Computed values

Hf2MnRu [P4/mmm]
functional: r2SCAN meta-GGA
convex hull distance ΔE_hull: 85 meV/atom
atomization energy per atom: 5.98 eV atom⁻¹
density of states at the Fermi level: 0.62 per eV per atom
band value of the electronic specific heat coefficient: 5.80 mJ/(mol K²)
density ρ: 12.62 g/cc
formation enthalpy with spin-orbit coupling: -0.430 eV atom⁻¹

Ti5Pd4Zn [Pmmm]
functional: r2SCAN meta-GGA
convex hull distance ΔE_hull: 41 meV/atom
atomization energy per atom: 4.61 eV atom⁻¹
density of states at the Fermi level: 0.78 per eV per atom
band value of the electronic specific heat coefficient: 18.4 mJ/(mol K²)
density ρ: 7.87 g/cc